DFT results

Compound; Space group; System; Theory; Result
orthorhombic C1 Si5; Imm2; -; PBEsol; "lowest optical phonon at the zone centre (negative if imaginary) 117.9 cm⁻¹; mean linear thermal expansion coefficient at 300 K 1.957 10⁻⁶/K; mean Grüneisen parameter at 300 K 0.354; heat capacity at constant pressure at 300 K 112.08 J/(mol K); entropy at 298.15 K 103.20 J/(mol K)"
α-lithium ferrite (LiFe5O8); -; -; r2SCAN+U; "vibrational entropy (50 K) 7 J/(mol K); vibrational entropy (100 K) 42 J/(mol K); vibrational entropy (200 K) 141 J/(mol K); vibrational entropy (298 K) 237 J/(mol K); vibrational entropy (600 K) 445 J/(mol K); vibrational entropy (1000 K) 616 J/(mol K)"
orthorhombic Ge5 Ti6; Ibam; -; PBEsol+DMFT at 600 K with a fixed double counting; "magnetic ions' share of the states at the poorer edge of the gap by DMFT, taken as 0 if there is no gap or a wide band sets it 0.00 %; electronic heat capacity coefficient by DMFT 32 mJ/(mol K²)"
tetragonal K1 P2 Rh2; I4/mmm; -; r2SCAN; "energy above hull 0.0 meV/atom; cohesive energy 4.55 eV/atom; states at Fermi level 0.27 per eV per atom; unenhanced Sommerfeld coefficient 3.20 mJ/(mol K²); density 5.09 g/cm³"
rhombohedral ordered Sr₂Ge₀.₅Sn₀.₅; R3̄m; -; r2SCAN; "lowest optical phonon at the zone centre (negative if imaginary) 65.31 cm⁻¹; mean linear thermal expansion coefficient at 300 K 15.06 10⁻⁶/K; mean Grüneisen parameter at 300 K 1.251; heat capacity at constant pressure at 300 K 74.64 J/(mol K); entropy at 298.15 K 136.47 J/(mol K)"
cubic Tc2 Ti1 V1; Fm3̄m; -; r2SCAN; "energy above hull 6 meV/atom; cohesive energy 5.97 eV/atom; states at Fermi level 0.71 per eV per atom; unenhanced Sommerfeld coefficient 6.68 mJ/(mol K²); density 8.66 g/cm³"
Co4Ga; I4/m; -; PBEsol+DMFT; electronic heat capacity coefficient γ 48.885 mJ/(mol K²)
tetragonal Cu1 Hf1 Mg1 Zr1; P4mm; -; r2SCAN; "energy above hull 14 meV/atom; cohesive energy 4.51 eV/atom; states at Fermi level 0.37 per eV per atom; unenhanced Sommerfeld coefficient 3.48 mJ/(mol K²); density 7.54 g/cm³; formation energy with spin-orbit coupling -0.100 eV/atom"
Sc2CoP; P21/m; -; r2SCAN; "energy above hull 98 meV/atom; cohesive energy 4.94 eV/atom; states at Fermi level 0.33 per eV per atom; unenhanced Sommerfeld coefficient 3.16 mJ/(mol K²); density 4.54 g/cm³"
trigonal Bi3 Ge6 Mo1 O18; P3; -; a learned potential, harmonic, on a structure that the potential relaxed and DFT didn't; "ratio of the lowest phonon gap's upper edge to its lower (1 if there is no gap) by a learned potential 1.02; zero-point energy by a learned potential 70.9 meV per atom; vibrational entropy at 298 K by a learned potential 616 J/(mol K)"
SrCuScTe2Se; Cmcm; -; r2SCAN+rVV10; "isochoric heat capacity (50 K) 64.8 J/(mol K); isochoric heat capacity (100 K) 114.0 J/(mol K); isochoric heat capacity (200 K) 139.2 J/(mol K); isochoric heat capacity (298 K) 144.6 J/(mol K); isochoric heat capacity (600 K) 148.2 J/(mol K); isochoric heat capacity (1000 K) 149.4 J/(mol K)"
tetragonal Ni4 Rh5 (101) surface; I4/mmm; 6.6 Å slab; PBEsol+DMFT; electronic heat capacity coefficient γ 84.492 mJ/(mol K²)
Au1 Ta4; -; thin film exposing the (001) face, ~11 Å thick ({110} of the parent cubic lattice), outermost Ta replaced by V; PBEsol+DMFT; electronic heat capacity coefficient γ 30.885 mJ/(mol K²)
monoclinic Au1 Te5 Y6; C2/m; -; r2SCAN+rVV10; "energy above hull 0.0 meV/atom; cohesive energy 5.04 eV/atom; states at Fermi level 0.27 per eV per atom; unenhanced Sommerfeld coefficient 7.7 mJ/(mol K²); density 6.56 g/cm³; formation energy with spin-orbit coupling -1.506 eV/atom"
Cu3Au-type TiPt₃; -; under uniaxial strain of -1% in the [001] direction; PBEsol+DMFT; electronic heat capacity coefficient γ 3.044 mJ/(mol K²)
tetragonal Nb4 Ti4 Zn1; I4/mmm; -; r2SCAN; "energy above hull 27 meV/atom; cohesive energy 5.14 eV/atom; states at Fermi level 1.20 per eV per atom; unenhanced Sommerfeld coefficient 25.38 mJ/(mol K²); density 6.84 g/cm³"
orthorhombic Cr2 Hg1 N1; Pmmn; lattice parameters set to Cr₂AuN values; PBEsol+DMFT; electronic heat capacity coefficient γ 11.244 mJ/(mol K²)
monoclinic Gd3 O24 Y13; C2; -; r2SCAN; "isochoric heat capacity (50 K) 104 J/(mol K); isochoric heat capacity (100 K) 324 J/(mol K); isochoric heat capacity (200 K) 660 J/(mol K); isochoric heat capacity (298 K) 808 J/(mol K); isochoric heat capacity (600 K) 944 J/(mol K); isochoric heat capacity (1000 K) 976 J/(mol K)"
tetragonal Ca2 Sr1 Zn2; P4/mbm; -; r2SCAN; "energy above hull 37 meV/atom; cohesive energy 1.95 eV/atom; states at Fermi level 0.66 per eV per atom; unenhanced Sommerfeld coefficient 7.75 mJ/(mol K²); density 3.25 g/cm³"
tetragonal Ge3 In1 Pd4 Y2; P4̄m2; -; r2SCAN; "energy above hull 57 meV/atom; cohesive energy 4.66 eV/atom; states at Fermi level 0.49 per eV per atom; unenhanced Sommerfeld coefficient 11.5 mJ/(mol K²); density 8.19 g/cm³"
SrMn2AsP; I4mm; -; r2SCAN; "isochoric heat capacity (50 K) 38.0 J/(mol K); isochoric heat capacity (100 K) 78.0 J/(mol K); isochoric heat capacity (200 K) 108.5 J/(mol K); isochoric heat capacity (298 K) 117.0 J/(mol K); isochoric heat capacity (600 K) 122.5 J/(mol K); isochoric heat capacity (1000 K) 124.0 J/(mol K)"
orthorhombic Lu1 Zn3; Pnma; -; r2SCAN; "energy above hull 0.0 meV/atom; cohesive energy 2.56 eV/atom; states at Fermi level 0.38 per eV per atom; unenhanced Sommerfeld coefficient 3.60 mJ/(mol K²); density 8.98 g/cm³"
orthorhombic Co1 Nb3 Se8; Pmm2; -; r2SCAN+rVV10; "energy above hull 57 meV/atom; cohesive energy 4.70 eV/atom; states at Fermi level 0.44 per eV per atom; unenhanced Sommerfeld coefficient 12.4 mJ/(mol K²); density 6.29 g/cm³"
double perovskite La₂MgGeO₆; -; -; a learned potential, harmonic, on a structure that the potential relaxed and DFT didn't; "ratio of the lowest phonon gap's upper edge to its lower (1 if there is no gap) by a learned potential 1.01; zero-point energy by a learned potential 65.9 meV per atom; vibrational entropy at 298 K by a learned potential 195 J/(mol K)"
MoTa3Co7Cu; P3m1; -; PBEsol+DMFT; electronic heat capacity coefficient γ 76.08 mJ/(mol K²)
cubic Ag1 Co4 Se8; F4̄3m; -; r2SCAN; "energy above hull 46 meV/atom; cohesive energy 3.50 eV/atom; states at Fermi level 0.65 per eV per atom; unenhanced Sommerfeld coefficient 19.9 mJ/(mol K²); density 6.34 g/cm³"
trigonal Hf2 Ir9 Ti1; P3̄m1; -; r2SCAN; "mean linear thermal expansion coefficient at 300 K 6.694 10⁻⁶/K; mean Grüneisen parameter at 300 K 2.304; heat capacity at constant pressure at 300 K 296.3 J/(mol K); entropy at 298.15 K 424.6 J/(mol K)"
tetragonal Ag3 Ba2 Sb4 Sn1; P4̄m2; -; r2SCAN+rVV10; "energy above hull 56 meV/atom; cohesive energy 3.38 eV/atom; states at Fermi level 0.20 per eV per atom; unenhanced Sommerfeld coefficient 4.7 mJ/(mol K²); density 7.04 g/cm³; formation energy with spin-orbit coupling -0.524 eV/atom"
trigonal Mo1 Se8 Sn2 W1; P3m1; lattice parameters set to Sn₂WMoS₈ values; PBEsol+DMFT; electronic heat capacity coefficient γ 7.10 mJ/(mol K²)
monoclinic Bi2 Cs4 Mg1; P2₁/c; -; r2SCAN, quasi-harmonic to first order, at constant pressure, with the electrons' part, if any; heat capacity at constant pressure at 300 K by r2SCAN 178.5 J/(mol K)
triclinic Cr1 Fe4 Mn2; P1; -; r2SCAN; "energy above hull 85 meV/atom; cohesive energy 4.00 eV/atom; states at Fermi level 0.54 per eV per atom; unenhanced Sommerfeld coefficient 8.96 mJ/(mol K²); density 7.36 g/cm³"
tetragonal Al1 Ca1 Ir2 Ta1; I4̄m2; -; r2SCAN; "energy above hull 5 meV/atom; cohesive energy 6.31 eV/atom; states at Fermi level 0.69 per eV per atom; unenhanced Sommerfeld coefficient 8.10 mJ/(mol K²); density 10.91 g/cm³; formation energy with spin-orbit coupling -0.735 eV/atom"